r2SCAN+rVV10 predicts that I₈In₃Na [C2/m] has a V/N of 43.9 Å³/atom.
DFT-PBEsol gives NaLiAg2HfS4 [P-42m] (+2% biaxial strain in the (001) plane) (remark: without LO-TO splitting) a highest phonon wavenumber at q = 0 (without LO–TO splitting) of 436 cm^-1.
DFT-PBEsol predicts that Al₄BaPd₂Y [Amm2] has a bulk modulus B0 of 66 GPa.
DFT (r2SCAN) predicts that Cu₂LuO₂ScSe₂ [P4mm] has a V/N of 15.3 Å³/atom.
DFT (r2SCAN) predicts that Cu₃Ge₄IrSr₂ [P4̄m2] has a width of the photon-energy range with hyperbolic dispersion of 0.00 eV and a ⟨ε2^inter⟩ (800–2500 nm) of 34.
r2SCAN+rVV10 gives P21/m Nb2Se3(10-1) on Pnnm RuP2(010) a shortest nearest-neighbor distance across the interface of 2.35 angstrom and an interface dipole barrier of -0.34 eV.
DFT-PBEsol predicts that CsKMg2Sb2 [P4mm] (remark: without LO-TO splitting) has a highest phonon wavenumber at q = 0 (without LO–TO splitting) of 255 cm^-1.
PBEsol on HSE06 bands with spin–orbit coupling gives mobile holes (h⁺) in burnt lime a drift mobility at 300 K of 17 cm² V⁻¹ s⁻¹, a weighted carrier mobility at 300 K of 67 cm² V⁻¹ s⁻¹, a diffusion coefficient D at 300 K of 0.44 cm²/s, a transport relaxation time τ at 300 K of 15 fs, an acoustic-phonon resistivity share ρac/ρ to the nearest 5% of 5 and a transport effective mass at 300 K of 1.6 m_e.